Task: estimate the r²SCAN result for La5Co2Cu (I4/mcm).
Answer: states at the Fermi level 0.95 per eV per atom

Q: What does r²SCAN give for MoCoNi2 (Cmcm)?
A: The states at the Fermi level is 0.74 per eV per atom.

Task: estimate the r²SCAN result for TaCo2Cu (P4/mmm).
Answer: states at the Fermi level 0.12 per eV per atom

Task: estimate the r²SCAN result for ScHf2Sb (Cmcm).
Answer: states at the Fermi level 0.76 per eV per atom

Q: What does r²SCAN give for In6Sn (R-3)?
A: The states at the Fermi level is 0.43 per eV per atom.

Q: What does r²SCAN give for YAg2Al3 (P6/mmm)?
A: The states at the Fermi level is 0.24 per eV per atom.

Task: estimate the r²SCAN result for Pd9ZnSb2 (P4/mmm).
Answer: states at the Fermi level 0.27 per eV per atom

Task: estimate the r²SCAN result for LaSc2Ag2Sn2 (R-3m).
Answer: states at the Fermi level 0.58 per eV per atom